DFT results

rutile-type tungsten dioxide by TM (remark: doubtful: it includes the strain energy of another functional's geometry) -> energy difference ΔE with respect to the R3m phase 90.62 meV/atom